Simulation summary

Task: estimate the r²SCAN result for lithium cesium tungstate [P2/c, monoclinic].
Answer: total spin moment 0.00 μB per formula unit

Q: What does r²SCAN+rVV10 give for titanium(II) fluoride [Fm-3m, cubic]?
A: The total spin moment is 0.00 μB per formula unit.

Q: What does r²SCAN give for KSrTiNbO₆ [R3m, rhombohedral]?
A: The total spin moment is 0.00 μB per formula unit.

Q: What does r²SCAN+U give for SrFeF₅ [Immm, orthorhombic]?
A: The total spin moment is 0.00 μB per formula unit.

Q: What does r²SCAN+rVV10 give for SrBe2P2 [I4/mmm]?
A: The total spin moment is 0.00 μB per formula unit.

Task: estimate the r²SCAN result for BaCO3 [R-3c].
Answer: total spin moment 0.00 μB per formula unit

Q: What does r²SCAN give for Ni₇Ge₃ [C2/m, monoclinic]?
A: The total spin moment is 0.00 μB per formula unit.

Task: estimate the r²SCAN result for Hf3Ti2In4 [C2/m].
Answer: total spin moment 0.00 μB per formula unit

Q: What does r²SCAN+U give for Ba₃Ti₃O₈ [P-1, triclinic]?
A: The total spin moment is 0.00 μB per formula unit.

Q: What does r²SCAN give for Co₃Tl₄In₃ [Im-3m, cubic]?
A: The total spin moment is 0.00 μB per formula unit.

Q: What does r²SCAN give for Ba3CoO5 [Pnma]?
A: The total spin moment is 0.00 μB per formula unit.

Q: What does PBEsol give for MnCoB2 [Pmn21] (remark: other calculations of this phase find no net moment)?
A: The total spin moment is 1.86 μB per formula unit.

Q: What does r²SCAN give for KBS₃ [Cc, monoclinic]?
A: The total spin moment is 0.00 μB per formula unit.

Task: estimate the r²SCAN result for TiV₂WO₁₀ [Pc, monoclinic].
Answer: total spin moment 0.00 μB per formula unit

Task: estimate the r²SCAN+rVV10 result for Nb₄WSe₁₀ [Cmcm, orthorhombic].
Answer: total spin moment 0.00 μB per formula unit

Task: estimate the r²SCAN result for V₃Se₄ [C2/m, monoclinic].
Answer: total spin moment 0.00 μB per formula unit

Q: What does LDA give for Co₄NiPtCu₂ [P2/m, monoclinic] (remark: another spin order may be lower)?
A: The total spin moment is 7.00 μB per formula unit.

Q: What does LAK give for CuMnSe2 [R-3m] (remark: another spin order may be lower)?
A: The total spin moment is 4.00 μB per formula unit.

Task: estimate the r²SCAN result for delafossite CuGaO2 [R-3m].
Answer: total spin moment 0.00 μB per formula unit

Task: estimate the r²SCAN+rVV10 result for Cs₂MnZrSe₄ [Fddd, orthorhombic].
Answer: total spin moment 0.00 μB per formula unit

Q: What does r²SCAN give for Ag3PbF6 [Cmmm] (remark: the magnetic order is undecided)?
A: The total spin moment is 1.0 μB per formula unit.

Q: What does r²SCAN give for Cs₂Cu₃CdSe₄ [P4₂/mcm, tetragonal]?
A: The total spin moment is 0.00 μB per formula unit.

Q: What does r²SCAN+rVV10 give for MgBe₃₁C₁₆ [I-43m, cubic]?
A: The total spin moment is 0.00 μB per formula unit.

Q: What does r²SCAN+rVV10 give for La₄Si₃ [I-43d, cubic]?
A: The total spin moment is 0.00 μB per formula unit.

Q: What does PBEsol give for Ir₄Co₅Ni [P4/mmm, tetragonal] (remark: another spin order may be lower)?
A: The total spin moment is 6.19 μB per formula unit.

Q: What does r²SCAN give for Co4Ni3Pt3Cu2 [I4/mmm] (remark: another spin order may be lower)?
A: The total spin moment is 10.93 μB per formula unit.

Q: What does r²SCAN give for RbAg₂VS₄ [I-42m, tetragonal]?
A: The total spin moment is 0.00 μB per formula unit.

Task: estimate the r²SCAN result for MnCr₂TaO₈ [Cmmm, orthorhombic] (remark: not the ground state).
Answer: total spin moment 8.00 μB per formula unit

Task: estimate the r²SCAN result for Co2WAl [Fm-3m].
Answer: total spin moment 2.95 μB per formula unit

Q: What does r²SCAN+rVV10 give for Tl₂CuMnCl₆ [Pbam, orthorhombic]?
A: The total spin moment is 4.0 μB per formula unit.

Task: estimate the r²SCAN result for TlV₃O₂F₆ [P2₁/c, monoclinic] (remark: another spin order may be lower).
Answer: total spin moment 6.0 μB per formula unit

Q: What does r²SCAN give for YZrGa [I4/mmm] (remark: the magnetic order is undecided)?
A: The total spin moment is 0.00 μB per formula unit.